Computed values

When cubic CoFe₄Nb [F-43m, cubic] is calculated with r2SCAN meta-GGA, the states at the Fermi level per eV per atom of its element (Nb 4d) is 0.84, the states at the Fermi level per eV per atom of its element (Fe 3d) is 0.78 and the states at the Fermi level per eV per atom of its element (Co 3d) is 1.90.
We ran HSE06 hybrid DFT on CuGeAsS [R3m] and found that its highest vibration at Γ, without the longitudinal shift, in HSE06 is 406 cm⁻¹, its strength of the strongest infrared line in HSE06 is 260 km/mol per formula unit, its strength per volume of all the infrared lines in HSE06 is 7.54 km/mol per Å³ and its share of the strongest infrared line in the strength of all, in HSE06 is 42 %.
We ran r2SCANh on tetragonal Mg₁₁As₄Se₅ [I-4m2, tetragonal] and found that its formation energy is -1.13 eV per atom.
When the (210) surface plane of cubic AlSb [F-43m, cubic] is calculated with r2SCAN meta-GGA, the surface energy is 0.87 J/m².
We ran r2SCAN meta-GGA on orthorhombic Al₄CoLa [Cmcm, orthorhombic] and found that its states at the Fermi level per eV per atom of its element (La 5d) is 0.44, its states at the Fermi level per eV per atom of its element (La 4f) is 0.079, its states at the Fermi level per eV per atom of its element (Co 3d) is 0.62 and its states at the Fermi level per eV per atom of its element (Al 3p) is 0.21.
We ran r2SCAN meta-GGA on the (010) surface plane of orthorhombic AlNaF₄ [Cmcm, orthorhombic] and found that its surface energy is 0.32 J/m².
We ran r2SCAN meta-GGA on the (10-13) surface plane of hexagonal Hg₂Ag₃Sc [P-62m, hexagonal] and found that its work function is 3.84 eV.
We ran r2SCAN meta-GGA on CePt3Al2 [P6/mmm] and found that its field gradient Vzz (Al) is -2.54 ×10²¹ V/m², its field gradient's asymmetry (Al) is 0.02, its quadrupole coupling size (Al) is 9.01 MHz and its highest NQR line (Al) is 2.70 MHz.
When a neutral P vacancy (site 2 of 2) in In4NP3 [Amm2] (32-atom cell, from the pure elements) is calculated with DFT (PBEsol), the formation energy is 1.22 eV.
We ran MACE-MPA-0 (machine-learned potential) on tetragonal Ni₃Nb₂ [P4/nmm, tetragonal] and found that its formation energy is -0.20 eV per atom.
We ran r2SCAN meta-GGA on tetragonal ZnIr₂Hf₃ [P4/mmm, tetragonal] and found that its width of hyperbolic range is 0.00 eV and its mean interband ε2 from 800 to 2500 nm is 31.
We ran r2SCAN meta-GGA on trigonal Ga₂MoTi₃C₂ [P3m1, trigonal] and found that its interband ε2 (3 eV) is 17 and its interband ε2 (5 eV) is 14.